Computed values

According to DFT (PBEsol), YFeO₃ (R-3c) has a unit cell volume (hexagonal axes, 30 atoms) of 312.3 Å³. At the HSE06 hybrid DFT level, La₅P₄S (Immm) shows a cell volume (20 atoms) of 542.2 Å³ and a volume per atom of 27.11 Å³. According to r²SCAN+rVV10, Pb₄SiS₆ (Cc) has a unit cell volume of 1159 Å³ and a number of atoms in the cell of 44. According to OFR2, rock-salt CaSe (Fm-3m) has a volume of the conventional unit cell of 202.2 Å³ and a number of formula units Z of 4. According to r2SCAN meta-GGA, ε-Au₃In has a conventional cell volume of 147.2 Å³ and a number of formula units Z of 2. At the DFT (PBEsol) level, MgPb3S2Se2 (R3m) shows a unit cell volume (hexagonal axes) of 599.9 Å³ and a number of atoms in the cell of 24. According to r2SCAN meta-GGA, Rb2Pb2TeO6 (C2/m) has a unit-cell volume of 428.3 Å³ and a number of formula units Z of 2. According to PET-OMat-S (machine-learned potential), InAl4N2As3 (R3m) has a cell volume (hexagonal axes, 30 atoms) of 565.5 Å³. According to DFT (PBE), CdZnTe₂ (P-4m2) has a unit cell volume of 131.3 Å³ and a number of formula units Z of 1. At the PET-OMat-S (machine-learned potential) level, Pb₂Cd₆Se₄TeS₃ (Fmm2) shows a cell volume of 2027 Å³ and a number of formula units Z of 4. According to WC, NiCdSb4 (P21/c) has a conventional cell volume of 284.8 Å³ and a number of formula units Z of 2. According to vdW-DF3-opt1, ZrSnS₄ (Cm) has a unit cell volume (12 atoms) of 271.7 Å³ and a volume per atom of 22.64 Å³.